First-principles data

r2SCAN+D3(BJ) run on LiVF6 in C2/m finished: cell volume (Z = 2) = 196.4 Å³, volume per atom = 12.28 Å³
DFT-PBEsol run on BaAl2HfO6 in P4/mmm finished: cell volume (10 atoms) = 103.2 Å³